Calculated properties

[HSE06] Cu₃GeN [Pm3̄m]: cell volume per atom = 13 Å^3/atom